Simulation summary

monoclinic In2Mg3Sn2 (C2/m, no. 12); r²SCAN; indium 5s density of states at the Fermi energy per eV per indium atom 0.13; indium 5p density of states at the Fermi energy per eV per indium atom 0.32; tin 5s density of states at the Fermi energy per eV per tin atom 0.035; tin 5p density of states at the Fermi energy per eV per tin atom 0.49
tetragonal Al2Ni3V (P4/mmm, no. 123); r²SCAN; vanadium 3d density of states at the Fermi energy per eV per vanadium atom 0.94; nickel 3d density of states at the Fermi energy per eV per nickel atom 0.49; aluminum 3p density of states at the Fermi energy per eV per aluminum atom 0.20
Ba4ZnIr3O12 (R-3m); r²SCAN; barium 5d density of states at the Fermi energy per eV per barium atom 0.11; zinc 3d density of states at the Fermi energy per eV per zinc atom 0.021; iridium 5d density of states at the Fermi energy per eV per iridium atom 1.69; oxygen 2p density of states at the Fermi energy per eV per oxygen atom 0.37
hexagonal Cu6Ni2Pd (P-6m2, no. 187); r²SCAN; nickel 3d density of states at the Fermi energy per eV per nickel atom 0.94; palladium 4d density of states at the Fermi energy per eV per palladium atom 0.50; copper 3d density of states at the Fermi energy per eV per copper atom 0.098
NbMo2 (I4/mmm); r²SCAN; niobium 4d density of states at the Fermi energy per eV per niobium atom 0.38; molybdenum 4d density of states at the Fermi energy per eV per molybdenum atom 0.35
alpha-HgNa; r²SCAN; mercury 5d density of states at the Fermi energy per eV per mercury atom 0.005
trigonal Ga3Zn2 (P-3m1, no. 164); r²SCAN; zinc 3d density of states at the Fermi energy per eV per zinc atom 0.014; gallium 4s density of states at the Fermi energy per eV per gallium atom 0.10; gallium 4p density of states at the Fermi energy per eV per gallium atom 0.35
SmCdTl (P63/mmc); r²SCAN; samarium 5d density of states at the Fermi energy per eV per samarium atom 0.97; cadmium 4d density of states at the Fermi energy per eV per cadmium atom 0.020; thallium 6s density of states at the Fermi energy per eV per thallium atom 0.008; thallium 6p density of states at the Fermi energy per eV per thallium atom 0.48
Zr2PdAl3 (R-3m); r²SCAN; zirconium 4d density of states at the Fermi energy per eV per zirconium atom 0.94; palladium 4d density of states at the Fermi energy per eV per palladium atom 0.25; aluminum 3p density of states at the Fermi energy per eV per aluminum atom 0.21
tetragonal IrRuSc4 (P4/mmm, no. 123); r²SCAN; scandium 3d density of states at the Fermi energy per eV per scandium atom 0.59; ruthenium 4d density of states at the Fermi energy per eV per ruthenium atom 0.20; iridium 5d density of states at the Fermi energy per eV per iridium atom 0.58
rhombohedral MgTe3Y2 (R-3c, no. 167); r2SCAN+rVV10; yttrium 4d density of states at the Fermi energy per eV per yttrium atom 0.82; tellurium 5s density of states at the Fermi energy per eV per tellurium atom 0.007; tellurium 5p density of states at the Fermi energy per eV per tellurium atom 0.061
rhombohedral BaGa2Sr2Zn2 (R-3m, no. 166); r2SCAN+rVV10; barium 5d density of states at the Fermi energy per eV per barium atom 0.60; strontium 4d density of states at the Fermi energy per eV per strontium atom 0.65; zinc 3d density of states at the Fermi energy per eV per zinc atom 0.015; gallium 4s density of states at the Fermi energy per eV per gallium atom 0.023; gallium 4p density of states at the Fermi energy per eV per gallium atom 1.00